Calculated properties

Ba3NiTa2O9 (P-3m1) | r2SCAN+U shifted to the HSE06 gap | refractive index n (λ → ∞): 2.08 | ε∞: 4.35 | refractive index at 589 nm: 2.13 | long-wavelength birefringence: 0.014 | birefringence at a wavelength of 589 nm: 0.015 | Vd: 35